DFT results

Ta-Cr-Fe-Ru compound Ta2CrFeRu2 (C2/m, no. 12), uniaxial strain ε = +4.5% along [100] by PBEsol+DMFT → electronic heat capacity coefficient γ 27.780 mJ/(mol K²)
glassy Al17.1Y11.4Si9.5O61.9 by r2SCAN+rVV10 (remark: a learned potential made the glass) → vibrational entropy at 300 K 1.91 k_B per atom, zero-point energy 86.1 meV/atom
PtSb phase by r²SCAN → volume change on forming from the elements -10.9 %, heat of formation -82.8 kJ/mol, energy above competing phases 1.34 kJ/mol, Young's modulus 93.8 GPa, bulk modulus 137 GPa, shear modulus 34 GPa
Mn2AlB2 (P4/mbm) by r²SCAN → energy above hull 39 meV/atom, cohesive energy 4.85 eV/atom, states at Fermi level 0.15 per eV per atom, unenhanced Sommerfeld coefficient 1.80 mJ/(mol K²), density 6.00 g/cm³
glassy SiB:H (44 at.% Si, 18 at.% B and 38 at.% H, 1.761 g/cc) by r2SCAN+rVV10 (remark: a learned potential made the glass; the alloy has partly unmixed) → vibrational entropy at 300 K 1.60 k_B per atom, zero-point energy 133 meV/atom
NiGaGe (F-43m) by r²SCAN → energy above hull 30 meV/atom, cohesive energy 4.06 eV/atom, states at Fermi level 0.33 per eV per atom, unenhanced Sommerfeld coefficient 2.34 mJ/(mol K²), density 7.51 g/cm³
AlRuO4 (aluminum ruthenium oxide) (P21/c, no. 14) by r²SCAN → vibrational entropy (50 K) 1.8 J/(mol K), vibrational entropy (100 K) 11.4 J/(mol K), vibrational entropy (200 K) 45.6 J/(mol K), vibrational entropy (298 K) 81.0 J/(mol K), vibrational entropy (600 K) 166.2 J/(mol K), vibrational entropy (1000 K) 237.6 J/(mol K)
Hf-Zr-Fe compound HfZr4Fe5 (P4/mmm, no. 123) by r²SCAN → energy above hull 118 meV/atom, cohesive energy 5.29 eV/atom, states at Fermi level 0.41 per eV per atom, unenhanced Sommerfeld coefficient 9.7 mJ/(mol K²), density 8.55 g/cm³, formation energy with spin-orbit coupling -0.053 eV/atom
niobium oxytrifluoride (NbOF3) (Aem2, no. 39) by r2SCAN+rVV10 → isochoric heat capacity (50 K) 19.5 J/(mol K), isochoric heat capacity (100 K) 50.0 J/(mol K), isochoric heat capacity (200 K) 83.0 J/(mol K), isochoric heat capacity (298 K) 99.0 J/(mol K), isochoric heat capacity (600 K) 116.5 J/(mol K), isochoric heat capacity (1000 K) 121.5 J/(mol K)
Nb6SnIr (Pm-3) by PBEsol → mean linear thermal expansion coefficient at 300 K 6.875 10⁻⁶/K, mean Grüneisen parameter at 300 K 1.804, heat capacity at constant pressure at 300 K 197.76 J/(mol K), entropy at 298.15 K 277.12 J/(mol K)
α-MoB2 (P6/mmm), +1.5% biaxial strain in the (11-20) plane by PBEsol+DMFT → electronic heat capacity coefficient γ 4.275 mJ/(mol K²); vs measured: unstrained MoB2 (phase not stated): Sommerfeld coefficient = 3.39 mJ/(mol K²)
Cr-Fe-Pt compound CrFePt14 (P4/mmm, no. 123) by r²SCAN → energy above hull 16 meV/atom, cohesive energy 5.65 eV/atom, states at Fermi level 1.20 per eV per atom, unenhanced Sommerfeld coefficient 45.1 mJ/(mol K²), density 19.63 g/cm³, formation energy with spin-orbit coupling -0.157 eV/atom
Au2SnTe3 (gold tin telluride) (C2/m, no. 12) by r2SCAN+rVV10 → energy above hull 120 meV/atom, cohesive energy 3.13 eV/atom, states at Fermi level 0.44 per eV per atom, unenhanced Sommerfeld coefficient 6.18 mJ/(mol K²), density 8.33 g/cm³, formation energy with spin-orbit coupling -0.025 eV/atom
Pu2CS (R-3m, no. 166) by r²SCAN → energy above hull 0.0 meV/atom, cohesive energy 5.51 eV/atom, states at Fermi level 0.16 per eV per atom, unenhanced Sommerfeld coefficient 1.48 mJ/(mol K²), density 11.46 g/cm³, formation energy with spin-orbit coupling -1.267 eV/atom
Ce3TaO6Br3 (P63/m, no. 176) by r2SCAN+U → energy above hull 0.0 meV/atom, states at Fermi level 1.07 per eV per atom, unenhanced Sommerfeld coefficient 32.6 mJ/(mol K²), density 7.14 g/cm³, states at Fermi level with spin-orbit coupling 1.07 per eV per atom
Y2Rh3Si5 (yttrium rhodium silicide) (C2/c, no. 15) by r²SCAN → energy above hull 0.0 meV/atom, cohesive energy 5.82 eV/atom, states at Fermi level 0.38 per eV per atom, unenhanced Sommerfeld coefficient 9.0 mJ/(mol K²), density 6.40 g/cm³